Calculated properties

Task: estimate the r2SCAN+rVV10 result for the rhombohedral Al₂O₃(011̄2)/hexagonal ZnO(101̄0) interface.
Answer: work of separation W_sep 1.38 J m-2, minimum atom–atom distance between film and substrate 1.86 Å and dipole-induced potential shift at the interface -0.503 eV

Task: estimate the r2SCAN+rVV10 result for Im-3m K(110) on Fm-3m MgO(100), fit 2 (remark: this method failed a lab check: work of separation).
Answer: work of separation W_sep 0.201 J m-2

Task: estimate the r2SCAN+rVV10 result for CuZn(110)/baddeleyite-type ZrO₂(1̄11) (remark: this method failed a lab check: a work of adhesion's change between two substrates).
Answer: work of separation W_sep 0.820 J m-2, interfacial work of adhesion (bounded above by 2γ of the metal) 0.818 J m-2 and Young–Dupré contact angle 120 °

Q: What does r2SCAN+rVV10 give for the face-centered cubic Pd(100)/cubic Ca(100) interface?
A: The work of separation W_sep is 3.28 J m-2, the minimum atom–atom distance between film and substrate is 2.80 Å and the contact potential difference Φ(Pd) − Φ(Ca) is 2.33 eV.

Q: What does r2SCAN+rVV10 give for the body-centered cubic Li(100)/CuAu-I-type MnPt(001) interface?
A: The work of separation W_sep is 3.24 J m-2, the minimum atom–atom distance between film and substrate is 2.51 Å and the contact potential difference Φ(Li) − Φ(MnPt) is -2.22 eV.

Q: What does r2SCAN+rVV10 give for TiAl(101)/CaF₂(111) (remark: this method failed a lab check: a work of adhesion's change between two substrates)?
A: The work of separation W_sep is 0.53 J m-2, the interfacial work of adhesion (bounded above by 2γ of the metal) is 0.53 J m-2 and the Young–Dupré contact angle is 138 °.

Q: What does r2SCAN+rVV10 give for Na(110)/NbC(001)?
A: The work of separation W_sep is 1.01 J m-2, the interfacial work of adhesion (bounded above by 2γ of the metal) is 0.526 J m-2, the Young–Dupré contact angle is 0 ° and the interfacial separation is 2.54 Å.

Q: What does r2SCAN+rVV10 give for P-4m2 AlInP2(100) [zincblende (110)] on Pnma YScO3(001)?
A: The work of separation W_sep is 2.09 J m-2, the minimum atom–atom distance between film and substrate is 1.79 Å and the dipole-induced potential shift at the interface is 1.55 eV.

Task: estimate the r2SCAN+rVV10 result for R-3m PdCoO2(0001) on P6/mmm LaZn5(0001), fit 2.
Answer: work of separation W_sep 4.82 J m-2, minimum atom–atom distance between film and substrate 2.51 Å and contact potential difference Φ(PdCoO₂) − Φ(LaZn₅) 0.0984 eV

Q: What does r2SCAN+rVV10 give for F-43m CdTe(110) on Pnnm PtO2(110)?
A: The work of separation W_sep is 1.54 J m-2, the minimum atom–atom distance between film and substrate is 2.18 Å and the dipole-induced potential shift at the interface is -2.14 eV.

Task: estimate the r2SCAN+rVV10 result for the body-centered cubic Li(100)/rutile-type IrO₂(110) interface.
Answer: work of separation W_sep 3.64 J m-2, minimum atom–atom distance between film and substrate 1.80 Å and contact potential difference Φ(Li) − Φ(IrO₂) -3.04 eV

Task: estimate the r2SCAN+rVV10 result for the tetragonal Pd₄Se(110)/cubic PoO₂(110) interface (remark: this method failed a lab check: work of separation).
Answer: work of separation W_sep 1.25 J m-2

Task: estimate the r2SCAN+rVV10 result for the orthorhombic Rb₂S₃(010)/hexagonal GaN(112̄0) interface.
Answer: work of separation W_sep 0.73 J m-2, minimum atom–atom distance between film and substrate 2.47 Å and dipole-induced potential shift at the interface -2.83 eV

Q: What does r2SCAN+rVV10 give for P4/mmm TiAl(001) on Fm-3m ScSe(100), fit 2?
A: The work of separation W_sep is 2.24 J m-2, the minimum atom–atom distance between film and substrate is 2.60 Å and the contact potential difference Φ(TiAl) − Φ(ScSe) is 1.52 eV.

Task: estimate the r2SCAN+rVV10 result for the orthorhombic GeSe(100)/cubic PbSe(110) interface, lattice match 3.
Answer: work of separation W_sep 0.474 J m-2, minimum atom–atom distance between film and substrate 2.96 Å and dipole-induced potential shift at the interface 0.193 eV

Task: estimate the r2SCAN+rVV10 result for the hexagonal LaCu₂(101̄0)/tetragonal Bi₂O₂Te(101) interface (remark: this method failed a lab check: work of separation).
Answer: work of separation W_sep 2.35 J m-2